Computed values

* tetragonal SrSi2 (strontium silicide) [P42/mmc]: DFT (r2SCAN) cell volume V 276.0 Å³, number of formula units Z 4
* orthorhombic RbHPo [Amm2]: PET-MAD-S 1.6 (machine-learned potential) conventional cell volume 407.9 Å³, number of atoms in the cell 12
* orthorhombic Bi2Te2Se [Immm]: DFT (PBEsol) unit cell volume 328.6 Å³, number of formula units Z 2, volume per atom 32.86 Å³
* cubic V6CoSi (vanadium cobalt silicide) [Pm-3]: DFT (r2SCAN) unit cell volume (Z = 1) 100.5 Å³
* Ti2GaN [P63/mmc]: r²SCAN+rVV10 unit cell volume (Z = 2) 102.4 Å³
* hexagonal Li2Fe3Ni9Si4P3 [P-6]: DFT (r2SCAN) unit-cell volume 247.6 Å³, number of formula units Z 1
* AgSbSe [Pnma]: DFT (r2SCAN) unit cell volume (12 atoms) 354.3 Å³, volume per atom 29.53 Å³
* Be4ZnTe5 [I-4m2]: PET-OMat-S+D3(BJ) (machine-learned potential) volume of the conventional unit cell 459.4 Å³, number of atoms in the cell 20
* tetragonal CuHg2AlS4 (copper mercury aluminum sulfide) [I-42m]: r²SCAN+rVV10 unit-cell volume (Z = 2) 345.1 Å³
* orthorhombic Sb3AsS6 [Pmc21]: r²SCAN+D3(BJ) unit cell volume 478.0 Å³, number of formula units Z 2
* monoclinic Mg2CdSn3O6 (magnesium cadmium tin oxide) [Cm]: r²SCAN+D3(BJ) cell volume V (24 atoms) 412.9 Å³
* orthorhombic intermetallic LaIrCu [Imma]: DFT (r2SCAN) unit cell volume 220.1 Å³, number of atoms in the cell 12
* monoclinic Ag3BiSe4 (silver bismuth selenide) [C2/m]: r²SCAN+rVV10 cell volume (Z = 2) 363.7 Å³
* orthorhombic PbMgSe2 (lead magnesium selenide) [Pmmn]: vdW-DF3-opt2 unit cell volume 230.4 Å³, number of formula units Z 2
* cubic Na2O (sodium oxide) [Fm-3m]: SCAN unit cell volume 164.5 Å³, number of atoms in the cell 12
* 2H-VTe2: r²SCAN+rVV10 unit-cell volume (Z = 2) 155.4 Å³